rhombohedral RbNdS2(10-14) on cubic PbTiO3(100) / r²SCAN+rVV10 with HSE06 band edges (remark: 4f levels left out) / valence band offset Ev(RbNdS2) − Ev(PbTiO3) 0.78 eV / conduction band offset Ec(RbNdS2) − Ec(PbTiO3) 1.15 eV